Computed values

DFT-PBE gives ordered In0.75Ga0.25N (P3m1, #156) a volume of the unit cell of 119.4 Å³ and a number of atoms in the cell of 8.